DFT results

Y4RuAl12 in Im-3m was studied in DFT (r2SCAN), where its heat of formation equals -0.5 eV/atom.
Within DFT (r2SCAN), Ag₂MgAlS₄ in #82 is found to have a heat of formation of -0.8 eV/atom.
HfSe₂ in #205 was studied in HSE06+D3(BJ), where its heat of formation equals -1.2 eV/atom.
Within DFT (r2SCAN), Rb₂Ga₂O(PO₄)₂ in #2 is found to have a heat of formation of -2.4 eV/atom.
Within r²SCAN+D3(BJ), a sheet of SbAt3 in R-3 (1 layer) is found to have a heat of formation of -0.4 eV/atom.
Ac₄IrCSeI in #156 was studied in DFT (r2SCAN), where its heat of formation equals -1.1 eV/atom.
Within optB88-vdW, GeTe in #166 (remark: doubtful: it includes the strain energy of another functional's geometry) is found to have a heat of formation of -0.1 eV/atom. Experimentally, GeTe (R3m) has a formation enthalpy of -7.8 kcal/mol, or -0.169 eV/atom (298 K).
Within DFT (r2SCAN), Ag2CdSiSe3S in Cm is found to have a heat of formation of -0.5 eV/atom.
Within r²SCAN+U, Li₂Fe₄O₃F₈ in #2 is found to have a heat of formation of -2.4 eV/atom.
Within DFT (r2SCAN), NaNpTiO₅ in #15 is found to have a heat of formation of -3.0 eV/atom.
Ba₃MgO₄ in #221 was studied in DFT (PBEsol), where its heat of formation equals -2.3 eV/atom.
Within DFT (r2SCAN), ZrIrPdGa in #119 is found to have a heat of formation of -0.8 eV/atom.
PrCuSn₂ in #63 was studied in DFT (r2SCAN), where its heat of formation equals -0.5 eV/atom.
Mg₅ZrAg₄ in #123 was studied in DFT (r2SCAN), where its heat of formation equals -0.2 eV/atom.
Within RPA@PBEsol, MoRuNiAl in #216 (remark: doubtful: it includes the strain energy of another functional's geometry) is found to have a heat of formation of -0.2 eV/atom.
Within hybrid DFT (HSE06), TiNbCN in P-6m2 is found to have a heat of formation of -1.1 eV/atom.